Within hybrid DFT (HSE06), a Sn atom occupying a Pt lattice site in PtIn2 [Fm-3m, cubic] (1-in-8 replacement) is found to have a DOS within ~0.4 eV of EF of 0.320 states/eV per atom. Within hybrid DFT (HSE06), Na3MnPu3S8 [R-3m, rhombohedral] is found to have a calculated Eg^dir of 0.37 eV.